crystal & space group & functional & result \\
\hline
RbK2AgO2 & I4/mmm, #139 & HSE12s & unit cell volume (12 atoms) 278.3 Å³; volume per atom 23.20 Å³ \\
CrSnAsO6 & P312, #149 & r2SCAN+U & unit cell volume (Z = 1) 91.98 Å³; volume per atom 10.22 Å³ \\
MgInGaS4 & R3m, #160 & r2SCAN+rVV10 & unit cell volume (hexagonal axes, Z = 3) 464.7 Å³ \\
TiWCrC3 & P3m1, #156 & r2SCAN+rVV10 & unit cell volume (6 atoms) 58.74 Å³ \\